First-principles data

With hybrid DFT (HSE06), we obtain for TaLaSrBaO6 in Cm a unit cell volume (Z = 2) of 311.9 Å³. Calculations on In in I4/mmm with BEEF-vdW yield a cell volume V (2 atoms) of 57.48 Å³. With DFT (r2SCAN), we obtain for NiCoP4 in P2/m a unit cell volume of 80.34 Å³, a number of atoms in the cell of 6 and a volume per atom of 13.39 Å³. Calculations on CrOF in Pmmn with r²SCAN+rVV10 yield a volume of the conventional unit cell (6 atoms) of 64.02 Å³ and a volume per atom of 10.67 Å³.